First-principles data

ScRuGe (#189) was studied in r²SCAN, where its superconducting energy gap equals 0.019 meV, its London penetration depth λL equals 80 nm, its SC coherence length (ξ) equals 3300 nm, its electronic specific heat coefficient γ including electron-phonon enhancement equals 3.0 mJ/(K² mol of formula units), its density of states at the Fermi level for both spins equals 0.31 per eV per atom and its ħω_p equals 2.9 eV.

Within r²SCAN, BiSc₃Te₂ (#139) is found to have a superconducting energy gap of 0.23 meV, a spread in the pairing gap Δ of 230 %, a London penetration depth λL of 57 nm, a SC coherence length (ξ) of 310 nm, an electronic specific heat coefficient γ including electron-phonon enhancement of 14 mJ/(K² mol of formula units) and a density of states at the Fermi level for both spins of 0.64 per eV per atom.

HfCuSi₂ (#129) was studied in r²SCAN, where its superconducting energy gap equals 0.037 meV, its London penetration depth λL equals 51 nm, its SC coherence length (ξ) equals 2500 nm, its electronic specific heat coefficient γ including electron-phonon enhancement equals 4.3 mJ/(K² mol of formula units), its density of states at the Fermi level for both spins equals 0.33 per eV per atom and its ħω_p equals 4.5 eV.